Simulation summary

crystal, space group, case, functional, remark, result
Ba4BiSbO, Cmcm, -, r2SCAN+rVV10, -, Pugh's ductility index (B/G) 1.69; longitudinal speed of sound 3.36 km/s; speed of sound (transverse waves) 1.93 km/s; Debye sound velocity vD 2.15 km/s; θD 193 K; minimum lattice thermal conductivity κ_min 0.37 W/m·K
(0001)-oriented YF3 surface, P-3c1, terminated by 3 F over F, DFT-r2SCAN, -, Δz of surface F (positive away from the slab center) -0.06 angstrom
ScTe3, Cmcm, -, r2SCAN+rVV10, "metallic, and in good metals electrons carry most of the heat", Pugh's ductility index (B/G) 2.15; longitudinal speed of sound 3.48 km/s; speed of sound (transverse waves) 1.86 km/s; Debye sound velocity vD 2.08 km/s; θD 204 K; minimum lattice thermal conductivity κ_min 0.44 W/m·K
ScTiCu4GaAl, P4/mmm, -, DFT-r2SCAN, -, magnitude of CQ(Al) 0.258 MHz; highest nuclear quadrupole resonance frequency of aluminum 0.077 MHz